Within HSE06, Mg5InRhSn11O30 (Cm) is found to have a theoretical band gap of 2.0 eV.

SrZrPt2Ga2 (P-3m1) was studied in r2SCAN, where its shear modulus equals 34.2 GPa, its Young's modulus equals 91.3 GPa, its Poisson ratio equals 0.33, its density equals 9.40 g/cm³, its hydrostatic bulk modulus equals 84.7 GPa and its universal anisotropy index equals 0.63.

Within r2SCAN, Ag₂HfF₈ (P3̄m1, No. 164) is found to have a largest spin moment within a sphere of 0.40 μB.

Within r2SCAN, TlClO₄ (Pnma, No. 62) is found to have a strongest infrared line of 1042 cm-1, a strongest infrared line's intensity of 873 km/mol, a total infrared intensity of 2651 km/mol and a highest polar longitudinal frequency of 1174 cm-1.

Sr₆Bi₂AsI₃ (C2/m, No. 12) was studied in r²SCAN+rVV10, where its formation energy equals -1.5 eV per atom.

Within r2SCAN, Y₃Ru₂Rh (P4/mmm, No. 123) is found to have a bulk modulus of 119 GPa.

SrSb₆S₈I₄ (P1̄, No. 2) was studied in r²SCAN+rVV10, where its mean Bader basin volume (Sr) equals 20.0 Å³, its mean Bader basin volume (Sb) equals 23.5 Å³, its mean Bader basin volume (S) equals 28.6 Å³ and its mean Bader basin volume (I) equals 46.6 Å³.

Within rVV10, VSe₂ (Cmcm, No. 63) is found to have a density of states within about 0.4 eV of the Fermi level of 0.392 states/eV per atom, a spin polarisation near the Fermi level of -30.63 % and a largest spin moment on one atom of 0.939 μB.

Within r2SCAN, a neutral missing Zr atom (VZr) in ZrF₄ (P4₂/m, No. 84) (in the zirconium-rich limit) is found to have a formation energy of 22.8 eV.

C17H13N3O6 (P-1) was studied in r²SCAN+rVV10, where its nearest neighbours (C–H) equals 1.08 Å, its nearest neighbours (O–N) equals 1.22 Å and its nearest neighbours (C–C) equals 1.37 Å.

La₃Pt₂B₂N₃ (I4/mmm, No. 139) was studied in r2SCAN, where its bulk modulus equals 167 GPa.

Within r2SCAN, KCo2Al8Si (Cmmm) is found to have a phonon-limited resistivity at 300 K along the best direction in r2SCAN of 7.62 μΩ cm, a ratio of the highest to the lowest resistivity by direction in r2SCAN of 2.61, a phonon-limited resistivity at 77 K by Ziman's formula in r2SCAN of 1.09 μΩ cm, a rise of the phonon-limited resistivity with temperature at 300 K in r2SCAN of 0.406 % per K, a Drude lifetime of the electrons at 300 K in r2SCAN of 36.4 fs and a plasma energy in r2SCAN of 3.31 eV.